monoclinic Au3In2Sn (space group C2/m, monoclinic) by AM05 => unit cell volume 247.4 Å³, number of formula units Z 2